compound & symmetry & method & volume of the unit cell [Å³] & number of atoms in the cell \\
\hline
NbZr3O8 & Pmmm & MACE-MPA-0 (machine-learned potential) & 134.3 & 12 \\